| formula | symmetry | case | theory | remark | result |
|---|---|---|---|---|---|
| CrRh₄Ru | C2/m, No. 12 | 99Ru Mössbauer effect | r²SCAN | - | chemical isomer shift of Ru relative to ruthenium metal -0.03 mm/s; Ru quadrupole interaction eQV_zz -0.18 mm/s; EFG Vzz (Ru) -2.35 ×10²¹ V/m²; ruthenium electric field gradient (EFG) asymmetry parameter 0.07 |
| α-O₄SnW | - | conduction electrons | HSE06 + spin-orbit coupling | - | maximum S²σ/τ at 300 K 9.8 ×10¹⁰ W/(m K² s); maximum S²σ/τ at 600 K 22 ×10¹⁰ W/(m K² s); maximum S²σ/τ at 900 K 31 ×10¹⁰ W/(m K² s) |
| ordered BaTe₀.₇₅Se₀.₂₅ | Pmmm, No. 47 | at 600 K | r²SCAN+rVV10 | - | median mean free path (MFP) of heat-conducting phonons 13 nm; median heat-carrier speed 1.6 km s⁻¹; median τ of heat-carrying phonons 6.8 ps |
| Ca3Tm2UN6 | C2/m | - | r²SCAN | 4f levels left out | computed lowest direct bandgap 1.78 eV; computed band gap including spin-orbit coupling 1.54 eV; computed min. direct gap (incl. SOC) 1.57 eV |
| AlGaIn₂S₄ | I4̄2m, No. 121 | - | HSE03 | - | computed energy gap 0.00 eV |
| AlAsGa₂Se₃ | Cm, No. 8 | - | r²SCAN+rVV10 and r²SCAN | - | frequency of the strongest IR mode 281 cm^-1; intensity of the strongest infrared line 325 km/mol; sum of IR intensities 1707 km/mol; maximum polar-mode LO frequency ωLO 431 cm^-1 |
| BaAl4S7 | Pmn21 | holes | r²SCAN + spin-orbit coupling | - | thermoelectric power at 300 K and a carrier density of 1e+18 cm⁻³ 618 μV K⁻¹; thermoelectric power at 300 K and a carrier density of 1e+19 cm⁻³ 419 μV K⁻¹; thermoelectric power at 300 K and a carrier density of 1e+20 cm⁻³ 222 μV K⁻¹; thermoelectric power at 300 K and a carrier density of 1e+21 cm⁻³ 48 μV K⁻¹ |
| MgSc3Ir2 | P4/mmm | (110) surface, 4.4 Å film | PBEsol | - | work function Φ 3.55 eV |
| C14 Os₂Y (101̄0) | - | Y₂Os termination above 2 Os | r²SCAN | - | work function Φ 3.12 eV |
| Cu₅Rh | P2/m, No. 10 | - | optB88-vdW+SOC | - | electronic density of states near the Fermi level (within about 0.2 eV) 0.565 states/eV per atom; largest atomic spin magnetic moment 0.084 μB; maximum absolute m_orb over all atomic sites 0.015 μB |
| Ir₃PtV₂ | Cmmm, No. 65 | - | r²SCAN | - | mean-field ordering temperature 327 K; Weiss temperature 327 K; bandwidth of spin-wave excitations 462 meV |
| GeNb2O6 | R3 | - | r²SCAN | signs depend on the cell's orientation | SHG coefficient d22 -4.16 pm/V; SHG coefficient d31 2.80 pm/V; SHG coefficient d33 -2.16 pm/V; SHG coefficient d11 0.02 pm/V |
| Ga₄HfSb₄Zr₃ | I4mm, No. 107 | - | PBEsol | - | electronic density of states near the Fermi level (within about 0.4 eV) 0.646 states/eV per atom |
| AlTiZr | P6₃/mmc, No. 194 | - | r²SCAN | - | interband imaginary permittivity ε″ at 0.5 eV 22; interband imaginary permittivity ε″ at 0.75 eV 23; interband imaginary permittivity ε″ at 1 eV 32; interband imaginary permittivity ε″ at 1.25 eV 27; interband imaginary permittivity ε″ at 1.5 eV 27; interband imaginary permittivity ε″ at 2 eV 20 |
| AcBa₂O₆Pu | P2₁/c, No. 14 | - | r²SCAN+U | - | convex hull distance ΔE_hull 0.0 meV per atom; ρ 7.75 g/cm^3 |
| SrSc2HfO6 | R-3 | - | HSE06 | - | compression modulus 143 GPa |
| C₅H₅BrN₂ | P2₁/c, No. 14 | - | r²SCAN+rVV10 | - | compression modulus 12 GPa |
| CoGeSe (100) | P2₁/c, No. 14 | no spin | r²SCAN+rVV10 | - | surface IP 5.22 eV |
| ordered Al₀.₇₅Ga₀.₂₅O | C2, No. 5 | +2% biaxial strain in the (001) plane | vdW-DF3-opt2 | - | directional harmonic mean hole mass ⟨1/mh*⟩⁻¹ 1.315 mₑ |
| MoO₄Zr | I4₁/amd, No. 141 | - | r²SCAN+U | - | electron effective mass 1.10 mₑ |
| AsCo₄GeMn₂ (112) | P4/mmm, No. 123 | - | r²SCAN | - | work function Φ 4.48 eV |
| C32H28MnO10 | P-1 | - | r²SCAN+rVV10 | - | average net Bader charge per Mn atom 1.61 e; average net Bader charge per H atom 0.14 e; average net Bader charge per C atom 0.21 e; average net Bader charge per O atom -1.23 e |
| Au₉NiPt₂ | C2/m, No. 12 | +1.5% biaxial strain in the (001) plane | HSE06 | - | electronic density of states near the Fermi level (within about 0.4 eV) 0.360 states/eV per atom; strain energy Es 4.314 meV per atom; ⟨σ∥⟩ (tension positive) 2.504 GPa |
| AlO₄Ta | Pbcn, No. 60 | - | evGW0 from r²SCAN | - | minimum direct band gap (evGW0) 5.95 eV |